- AlGe (space group Cmc2₁): r2SCAN bare Drude plasma energy 5.40 eV, smallest principal value of unscreened ħω_p 1.55 eV, lowest volume plasmon energy Ep 15.18 eV, fraction of incident sunlight absorbed by an opaque specimen 47 %, daylight transmission at 10 nm thickness 35 %, spectral width of the hyperbolic regime 1.51 eV
- Li₃In(BO₃)₂ (space group P2₁/c): r2SCAN CBM effective mass 0.63 m0
- NbP₂Se₈ (space group P4̄n2): r²SCAN+rVV10 CBM effective mass 2.20 m0
- Nb₂FeB₂ (space group Cmmm): r2SCAN bare Drude plasma energy 3.37 eV, smallest principal value of unscreened ħω_p 3.00 eV, lowest volume plasmon energy Ep 21.86 eV, fraction of incident sunlight absorbed by an opaque specimen 45 %, daylight transmission at 10 nm thickness 21 %, spectral width of the hyperbolic regime 0.00 eV
- K₂SeCl₂F₄ (space group I4/mmm): r2SCAN conduction-band density-of-states effective mass 5.5 m0, CB effective density of states at room temperature 3.3e+20 per cm³, spacing of the two lowest CBs 1.64 eV, hole effective mass 2.6 m0, valence-band density-of-states effective mass 4.4 m0, effective density of states in the valence band at room temperature 2.3e+20 per cm³
- Cu₄Au₃ (space group I4/mmm): r2SCAN bare Drude plasma energy 7.99 eV, smallest principal value of unscreened ħω_p 7.52 eV, plasmonic FOM (−Re ε/Im ε) at 633 nm 1.5, fraction of incident sunlight absorbed by an opaque specimen 21 %, daylight transmission at 10 nm thickness 41 %, spectral width of the hyperbolic regime 0.00 eV
- CuMg30ZnO32 (space group P4/mmm): r2SCAN magnetic moment 0.00 Bohr magnetons per atom
- Na₃Fe(SO₄)₃ (space group R3̄): r²SCAN+U mean Bader charge on sodium atoms 0.91 e, mean Bader charge on iron atoms 2.06 e, mean Bader charge on sulfur atoms 4.08 e, mean Bader charge on oxygen atoms -1.42 e
- MnMo2F12 (space group P-1), (011) surface, ending in F over F and F, from the bulk band edges: HSE06 conduction band minimum below the vacuum level 6.21 eV
- CaHOBr (space group P6₃mc): optB88-vdW volume per atom 17.3 Å³ per atom
- Y₂Zr₄O₁₁ (space group Cm): r2SCAN volume per atom 12.2 Å³ per atom
- NaCuS (space group P6̄m2): SG4 lowest zone-centre optic mode frequency (negative when imaginary) 139.1 cm-1